Calculated properties

| Crystal | Space group | Case | measured | Functional | Remark | Result |
|---|---|---|---|---|---|---|
| Pd | R-3m | - | Pd (Fm-3m): bulk modulus = 193 GPa (compressibility) | r2SCAN meta-GGA | - | bulk modulus 184 GPa |
| ferroelectric LiTaO3 | - | ε_[0001] = -1.5%, uniaxial | unstrained LiTaO3 (R3c): thermal conductivity = 4.2 W/(m K) (single crystal) | DFT (PBEsol) | - | min. optical phonon freq. at Γ (imag. as negative) 137.6 cm⁻¹; Tr(κ_L)/3 at room temperature 6.278 W m-1 K-1; lattice thermal conductivity perpendicular to the c axis at room temperature 5.567 W m-1 K-1; Tr(κ_L)/3 at room temperature with zero isotopic mass variance 6.291 W m-1 K-1 |
| CaLa2Te4 | P2/m | - | - | r2SCAN+rVV10 | - | energy above the convex hull 90 meV/atom; cohesive energy per atom 4.76 eV/atom; mass density 5.21 g/cc; formation energy with SOC -1.800 eV/atom |
| ScGeTe4 | Cmc21 | - | - | r2SCAN+D4 | - | calculated band gap 0.00 eV |
| ordered In0.125Al0.875N | Cm | - | - | HSE06 hybrid DFT | - | net spin moment 0.00 μ_B/atom |
| UV2O6 | C2/m | - | - | HSE06 hybrid DFT | - | largest on-site spin moment 1.432 Bohr magnetons |
| Zr5Al | Cmmm | - | - | r2SCAN meta-GGA | - | elastic shear modulus 37.2 GPa; Young's modulus 99.1 GPa; Poisson's ratio ν 0.33; mass density 6.12 g/cc; bulk modulus under hydrostatic loading 97.6 GPa; Ranganathan–Ostoja-Starzewski anisotropy index 0.78 |
| TiSe2I2 | C2/m | - | - | rVV10 | - | G_Hill 11.35 GPa; VRH Young's modulus 29.08 GPa; Poisson's ratio ν_H in the Hill approximation 0.281 |
| Ag2ZnSnS4 | P-42m | P-42m ordered phase, 33% dissimilar pairs | Ag2ZnSnS4 (pirquitasite, I-4): density = 4.822 g/cm³ (X-ray density, natural mineral) | r2SCAN meta-GGA | - | mass density 4.664 g/cc; ⟨d_NN⟩ 2.395 Å; unit-cell parameter a 5.945 Å; unit cell dimension c 10.64 Å |
| Mg4IrCu | I422 | - | - | PBEsol + SOC | - | total e–ph coupling constant 0.12; share of the total EPC constant due to the three lowest-frequency phonon branches 38 %; critical temperature for superconductivity 0.00 K; superconducting critical temperature T_c (anisotropic calculation) 0.00 K; phonon-enhanced Sommerfeld coefficient 3.1 mJ/(K² mol of formula units); D(E_F) including both spins 0.20 per eV per atom |
| Sr3IrIn | Pmmn | - | - | r2SCAN meta-GGA | - | absorption cross section per particle volume (C_abs/V) for a small sphere immersed in water, 400 to 700 nm 26 μm²/μm³; absorption cross section per particle volume (C_abs/V) for a small sphere immersed in water, 700 to 1350 nm 9.1 μm²/μm³ |
| AlVO3 | R-3 | - | - | r2SCAN meta-GGA | the magnetic order is undecided | net spin moment 0.00 μ_B/atom |
| Ta6Zn7 | R-3m | - | - | r2SCAN meta-GGA | - | bulk modulus 180 GPa |
| NiRhCu2 | C2/m | - | - | r2SCAN meta-GGA | - | worst-axis ρ_0λ 9.36 ×10⁻¹⁶ Ω m²; spin polarization of the current 10 % |
| cubic Ca3PCl3 | - | T/K = 300 | - | r2SCAN+rVV10 | - | median heat-carrier MFP 10 nm; median group speed of heat-conducting phonon modes 3.0 km/s; median phonon scattering time for heat-carrying modes 4.6 ps |
| NbN (10-10) [P-6m2]/KSmS2 (10-14) [R-3m] | - | - | - | r2SCAN+rVV10 | - | d_min (film–substrate) 2.34 Å; potential step due to the interface dipole 1.51 eV |
| LiRuTeO6 | P42nm | - | - | r2SCAN shifted to the HSE06 gap | - | calculated E_onset − E_g 0.29 eV; direct absorption onset at α = 10 μm⁻¹ 2.65 eV; 589 nm absorption coefficient due to k-conserving transitions 1.0 per μm; ideal solar cell efficiency for a 0.5 μm thick absorber with direct absorption only 17.6 % |
| CaMg4Ag5 | P4/mmm | - | - | r2SCAN meta-GGA | - | average Ca Bader charge 1.32 e; average Mg Bader charge 1.54 e; average Ag Bader charge -1.50 e |
| Ra2TlTaO6 | Fm-3m | - | - | AM05 | - | min. optical phonon freq. at Γ (imag. as negative) 51.15 cm⁻¹; one-third of the trace of the high-frequency dielectric tensor 5.486; mean long-wavelength refractive index 2.342; birefringence Δn (n_e − n_o) 0.000 |
| LiInMo2O8 | C2/c | at 300 K | - | r2SCAN meta-GGA | - | phonon thermal conductivity (κ_ph) 3.7 W m-1 K-1; isotopically pure lattice thermal conductivity 3.7 W m-1 K-1; lattice contribution to the thermal conductivity with 100 nm grains 3.0 W m-1 K-1; thermal diffusivity due to phonons 1.4 mm²/s; isochoric volumetric heat capacity 2.69 MJ/(m³ K); specific-heat-weighted anharmonic phonon linewidth in percent of frequency 2.5 |
| infinite-layer SrCuO2 | P4/mmm | - | - | MACE-MPA-0 (machine-learned potential) | - | min. optical phonon freq. at Γ (imag. as negative) 134.0 cm⁻¹ |
| La2SnS5 | Pbam | - | - | r2SCAN meta-GGA | - | elastic stiffness C44 52.4 GPa; elastic stiffness C55 47.4 GPa; elastic stiffness C66 26.7 GPa |
| ZnSTe (68.75% Te)/Zn0.9375Mg0.0625S0.3125Se0.6875 heterojunction, strained to GaAs (001) | - | - | - | HSE06 + SOC | - | band offset CBM(second layer) − CBM(first layer) -0.236 eV; band offset VBM(first layer) − VBM(second layer) 1.07 eV; calculated band gap E_g of the first layer 1.68 eV; calculated band gap E_g of the second layer 2.52 eV |
| ordered GeS1.5Se0.5 | Cm | - | - | evGW0@r2SCAN | - | calculated band gap 3.69 eV |